Simulation summary

Formula; Symmetry; Method; Result
GdCeAs; No. 139; DFT-r2SCAN; "Vzz at the Gd nucleus -3.29 ×10²¹ V/m²; η of the EFG at Gd 0.06; abs(CQ) for Gd 101 MHz; highest Gd NQR frequency 50.5 MHz; Vzz at the As nucleus 1.33 ×10²¹ V/m²; η of the EFG at As 0.02"
NiMg6O8; No. 225; r2SCAN+U; "Vzz at the Mg nucleus 0.80 ×10²¹ V/m²; η of the EFG at Mg 0.38; abs(CQ) for Mg 3.85 MHz; highest Mg NQR frequency 1.12 MHz; Vzz at the Ni nucleus 0.00 ×10²¹ V/m²"
NpTl4O5; No. 87; r2SCAN+U; "Vzz at the Tl nucleus 7.54 ×10²¹ V/m²; η of the EFG at Tl 0.68"
InSbS3; No. 62; r2SCAN+rVV10; "Vzz at the In nucleus 3.35 ×10²¹ V/m²; η of the EFG at In 0.70; abs(CQ) for In 62.5 MHz; highest In NQR frequency 10.0 MHz; Vzz at the Sb nucleus -20.7 ×10²¹ V/m²; η of the EFG at Sb 0.19"
Zn2YLaGe2; No. 194; DFT-r2SCAN; "Vzz at the Zn nucleus 1.81 ×10²¹ V/m²; η of the EFG at Zn 0.00; abs(CQ) for Zn 5.35 MHz; highest Zn NQR frequency 1.60 MHz; Vzz at the Ge nucleus -3.57 ×10²¹ V/m²; η of the EFG at Ge 0.00"
C12H9O3PSe; No. 161; r2SCAN+rVV10; "Vzz at the Se nucleus 50.2 ×10²¹ V/m²; η of the EFG at Se 0.00"
Ba2RuO6H; No. 8; DFT-r2SCAN; "Vzz at the Ba nucleus 8.32 ×10²¹ V/m²; η of the EFG at Ba 0.88; abs(CQ) for Ba 47.5 MHz; highest Ba NQR frequency 26.6 MHz; Vzz at the Ru nucleus -11.2 ×10²¹ V/m²; η of the EFG at Ru 0.76"
GaPt4Ca2Si3; No. 115; DFT-r2SCAN; "Vzz at the Ca nucleus 1.35 ×10²¹ V/m²; η of the EFG at Ca 0.10; abs(CQ) for Ca 1.33 MHz; highest Ca NQR frequency 0.285 MHz; Vzz at the Ga nucleus -3.26 ×10²¹ V/m²; η of the EFG at Ga 0.00"
BiLa3Te6; No. 36; r2SCAN+rVV10; "Vzz at the Bi nucleus 3.60 ×10²¹ V/m²; η of the EFG at Bi 0.89; abs(CQ) for Bi 36.7 MHz; highest Bi NQR frequency 5.71 MHz"
Pu2SrCs3Cl9; No. 164; r2SCAN+U; "Vzz at the Sr nucleus -0.33 ×10²¹ V/m²; η of the EFG at Sr 0.00; abs(CQ) for Sr 2.40 MHz; highest Sr NQR frequency 0.400 MHz"
AlGa12Y3; No. 123; DFT-r2SCAN; "Vzz at the Al nucleus 0.27 ×10²¹ V/m²; η of the EFG at Al 0.00; abs(CQ) for Al 0.944 MHz; highest Al NQR frequency 0.283 MHz"
La2B3C2; No. 10; DFT-r2SCAN; "Vzz at the La nucleus 15.5 ×10²¹ V/m²; η of the EFG at La 0.07; abs(CQ) for La 77.1 MHz; highest La NQR frequency 16.5 MHz; Vzz at the C nucleus -1.71 ×10²¹ V/m²; η of the EFG at C 0.18"